First-principles data

With DFT-r2SCAN, we obtain for Rb3AuSn4 [Pmmn] a gap slope with pressure of -82.3 meV/GPa, a computed gap slope with log volume of 1.21 eV, a computed least direct gap slope with log volume of 0.66 eV and a hydrostatic bulk modulus of 14.7 GPa.
Calculations on MgAg$_3$Al$_2$ [P6$_3$/mmc] with DFT-r2SCAN yield a mean Bader basin volume (Mg) of 6.0 Å³, a mean Bader basin volume (Ag) of 23.1 Å³ and a mean Bader basin volume (Al) of 13.9 Å³.
Calculations on Cu$_2$NiSiO$_5$ [C2/m] with r2SCAN+U yield a hole mass (along b) of 3.0 m_e, a hole mass (at 22° from the normal to the bc plane) of 5.5 m_e and a hole mass (at 22° from c) of 7.8 m_e.
Calculations on Dy$_2$Pt$_5$Si$_2$ [P4/mmm] with PET-OMat-S (machine-learned potential) yield a volume of 17.4 Å³/atom.
With r2SCAN+rVV10, we obtain for Cs$_2$HfBr$_4$F$_2$ [I4/mmm] a distance to the next valence band of 0.23 eV.
With DFT-r2SCAN, we obtain for BaPdInGa [R3m] a mean Bader basin volume (Ba) of 30.8 Å³, a mean Bader basin volume (Pd) of 25.4 Å³, a mean Bader basin volume (In) of 30.1 Å³ and a mean Bader basin volume (Ga) of 21.7 Å³.
Calculations on LuWO$_4$ [P2/c] with r2SCAN+U yield a specific heat at 300 K of 0.273 J/(g K).
Calculations on 6H-cadmium diiodide [P$\bar{3}$m1] with r2SCAN+rVV10 yield an energy above hull of 0.0 meV/atom, a cohesive energy of 2.12 eV/atom, a density of 5.64 g/cm³ and a formation energy with spin-orbit coupling of -0.696 eV/atom. Measurements on CdI2 (hexagonal) find a formation enthalpy of -203.3 kJ/mol (298 K). Measurements on CdI2 (phase not stated) find a cohesive energy of 1.77 eV per atom and a density of 5.7 g/cm³ (298 K).
Calculations on UH8C14O6 [C2/m, No. 12] with r2SCAN+rVV10 yield a hole density of states mass of 4.3 m_e, an effective density of valence states at 300 K of 2.2e+20 per cm³ and a distance to the next valence band of 0.41 eV.
Calculations on hcp Au [P63/mmc] with optB86b-vdW yield a density of states within about 0.2 eV of the Fermi level of 0.306 states/eV per atom and a mean Fermi velocity of 12.42 10⁵ m/s.
With DFT-r2SCAN, we obtain for amorphous In50Hf28Ga22 oxide (remark: a learned potential made the glass) a static dielectric constant of 15.412.
Calculations on Pd$_2$InSn$_2$ [Pmmn] with DFT-r2SCAN yield a resistivity times mean free path along worst axis of 22.9 ×10⁻¹⁶ Ω m².